DFT results

compound	theory	remark	unrelaxed work of separation [J/m²]	spacing [Å]	work function of the contact [eV]	change of vacuum level on adding the sheet [eV]
Sc(0001)/1L-MoSSe (Se side down)	r²SCAN+rVV10	the sheet didn't stay whole	2.29	2.02	3.86	1.14
Ag(111)/1L-GaSe	r²SCAN+rVV10	-	0.503	2.87	4.54	-0.595
monolayer antimonene on Ag(110)	r²SCAN+rVV10	-	0.913	2.39	4.191	-0.068
Ag(100)/1L-PdS₂	r²SCAN+rVV10	-	0.810	2.39	4.318	0.150